Formula & Symmetry & Functional & Result \\
\hline
hexagonal TiNbS$_{4}$ & P$\bar{6}$m2 & r2SCAN+D3(BJ) & cell volume 116.2 Å³; number of formula units Z 1 \\
HfTi3O8 & C2/m & GFN1-xTB (tight binding) & cell volume 232.7 Å³; number of atoms in the cell 24 \\
monoclinic PtNb$_{4}$ & C2/m & DFT (PBEsol) & cell volume (Z = 2) 168.3 Å³ \\
orthorhombic NbTa & Cmme & DFT (PBE) & cell volume 145.6 Å³; number of atoms in the cell 8 \\
γ-Ni$_{3}$Mo & - & AM05 & cell volume 90.34 Å³; number of atoms in the cell 8 \\
La4GePSe2 & P2/m & r2SCAN+rVV10 & cell volume 230.4 Å³; number of atoms in the cell 8; volume per atom 28.80 Å³ \\
NiPd3Cu2Sn2 & Pmmm & MACE-MPA-0 (machine-learned potential) & cell volume 244.4 Å³; number of atoms in the cell 16 \\
κ-FeMo$_{4}$Hf$_{9}$ & - & r2SCAN meta-GGA & cell volume 545.7 Å³; number of atoms in the cell 28 \\
monoclinic CrO$_{2}$ & C2/m & r2SCAN+U & cell volume 293.4 Å³; number of formula units Z 10 \\
tetragonal C$_{8}$H$_{20}$NCl$_{5}$ & P$\bar{4}$2m & r2SCAN+D4 & cell volume (Z = 1) 358.7 Å³; volume per atom 10.55 Å³ \\
infinite-layer NiLaO$_{2}$ & - & r2SCAN meta-GGA & cell volume 52.56 Å³; number of atoms in the cell 4; volume per atom 13.14 Å³ \\
V5MoN6 & P-6m2 & r2SCAN meta-GGA & cell volume (Z = 1) 105.8 Å³; volume per atom 8.813 Å³ \\
VO$_{2}$(B) & C2/m & r2SCAN meta-GGA & cell volume (Z = 8) 270.5 Å³ \\
tetragonal Ag$_{5}$Sc$_{4}$Ca & P4/mmm & r2SCAN meta-GGA & cell volume (Z = 1) 208.2 Å³ \\
MgAgAs-type NiLuSb & - & r2SCAN meta-GGA & cell volume (Z = 4) 240.8 Å³; volume per atom 20.06 Å³ \\
triclinic Ra$_{2}$Ba$_{4}$As$_{3}$I$_{3}$ & P$\bar{1}$ & SOGGA & cell volume 491.0 Å³; number of atoms in the cell 12 \\